Compound; Space group; Method; ωp [eV]; Fermi-surface rms average of vF [×10⁵ m/s]; Bulk resistivity × electron mean free path [×10⁻¹⁶ Ω m²]; Lowest free-carrier plasma energy [eV]; Plasma frequency along the direction where it is highest [eV]; Electrical resistivity times electron mean free path (ρ·λ) for transport along the best axis [×10⁻¹⁶ Ω m²]
Ta2Ru3Ga; P4/mmm; DFT-r2SCAN; 3.75; 3.74; 14.9; 0.82; 4.55; 10.1